First-principles data

Within PET-OMat-S (machine-learned potential), Al₄P₂AsSb (R3m, #160) is found to have a unit cell volume (hexagonal axes) of 567.2 Å³ and a number of formula units Z of 3.